Crystal & Symmetry & Case & Theory & Remark & Result & observed \\
\hline
monoclinic ZnSiO6H6 & #7 & - & r2SCAN+rVV10 & - & cell volume per atom 6.8 A^3/atom & - \\
MoSi2-type Au2Al & - & (001) facet, 4.4 Å film & r2SCAN & doubtful: it includes the strain energy of another functional's geometry & surface energy γ 1.16 J m-2 & - \\
alpha-VNaO3 & - & - & r2SCAN & - & density 2.93 g/cm^3; ΔE vs. competing phases -63 meV atom⁻¹; E_coh per atom 5.36 eV atom⁻¹ & density = 2.91 g/cm³ (α, monoclinic, single crystal, calculated from measured cell, X-ray density) \\
orthorhombic FeCuBaS3 & #40 & - & r2SCAN & - & cell volume per atom 22.2 A^3/atom & - \\
CrB-type CoTh & - & - & r2SCAN & - & theoretical band gap Eg 0.00 eV & - \\
tetragonal Al4WTa & #123 & - & r2SCAN & - & lowest optical phonon frequency at Γ (imaginary shown as negative) 109.1 1/cm & - \\
cubic Cu2O & #224 & +0.5% uniaxial strain along [001] & r2SCAN & - & strain energy per atom 0.024 meV atom⁻¹; axial stress under uniaxial loading (tensile positive) 0.226 GPa & - \\
cubic PdGeS & #198 & - & r2SCAN+rVV10 & - & frequency of the lowest-lying optical mode 115 1/cm; ω_max(Γ) with LO–TO splitting 343 1/cm & - \\
hexagonal Ta2NbCN2 & #187 & - & r2SCAN & - & lowest optical phonon frequency at Γ (imaginary shown as negative) 118.8 1/cm; ab-plane electron-phonon resistivity at room temperature 17.16 μΩ·cm; ρc (phonon-limited, 300 K) 97.84 μΩ·cm; λe-ph 0.341; electronic mean free path at room temperature 6.676 nm & - \\
trigonal NbMg2La3O9 & #164 & - & r2SCAN & - & cell volume per atom 12.5 A^3/atom & - \\
3C-SiC & - & - & SCAN & - & theoretical band gap Eg 1.71 eV & band gap = 2.3 eV (3C, indirect) \\
rhombohedral C & #166 & at 4 GPa & rev-vdW-DF2 & - & elastic modulus C11 1091 GPa; elastic modulus C12 242.0 GPa; elastic modulus C13 -4.29 GPa; elastic modulus C33 82.67 GPa & - \\